r2SCAN gives Cr2MnNiO6 in R3, No. 146 a volume of the unit cell (hexagonal axes, Z = 3) of 283.8 Å³.
GAM gives Ga5Hg2InSr2 in C2, No. 5 a volume of the unit cell of 515.2 Å³ and a number of formula units Z of 2.
LDA predicts that Y6Si2CI6 in C2/m has a volume of the unit cell of 858.4 Å³ and a number of formula units Z of 2.
PET-OMat-S (machine-learned potential) gives As3B3Ga2Sb2 in Imm2, No. 44 a volume of the unit cell of 389.3 Å³ and a number of formula units Z of 2.
r2SCAN+rVV10 gives C9H10N6O9Zn in P-1, No. 2 a volume of the unit cell of 686.0 Å³ and a number of formula units Z of 2.
r2SCAN predicts that AuPb3Pd12 in P4/mmm, No. 123 has a volume of the unit cell (Z = 1) of 265.7 Å³ and a volume per atom of 16.61 Å³.
PBEsol gives AuLaS2 in Pnnm, No. 58 a volume of the unit cell of 195.7 Å³, a number of formula units Z of 2 and a volume per atom of 24.47 Å³.
PBEsol gives Si3Sn in Pmmn, No. 59 a volume of the unit cell of 185.9 Å³, a number of formula units Z of 2 and a volume per atom of 23.24 Å³.
PBEsol predicts that Co2Ag2Si3Ge in Pm has a volume of the unit cell of 112.8 Å³ and a number of formula units Z of 1.
SevenNet-0 (machine-learned potential) predicts that ordered Mg2PtIn0.5Al0.5 in P-6m2, No. 187 has a volume of the unit cell (8 atoms) of 151.5 Å³.
PBEsol+D3 gives CaMg2Bi2 in P-3m1 a volume of the unit cell (Z = 1) of 145.4 Å³ and a volume per atom of 29.09 Å³.
r2SCAN+U gives Ba2CoO7Ti2 in P-42_1m, No. 113 a volume of the unit cell of 409.2 Å³ and a number of formula units Z of 2.
r2SCAN predicts that Y2Ni4AlSi3 in P-4m2 has a volume of the unit cell (10 atoms) of 149.7 Å³.
r2SCAN predicts that Ni3Ti-type HfPd3 has a volume of the unit cell of 251.7 Å³ and a number of atoms in the cell of 16.
HSE06 predicts that O8Sr3Ta2 in C2/c, No. 15 has a volume of the unit cell (52 atoms) of 796.1 Å³ and a volume per atom of 15.31 Å³.
vdW-DF3-opt2 gives GeIrRb in P4/nmm, No. 129 a volume of the unit cell (6 atoms) of 152.6 Å³.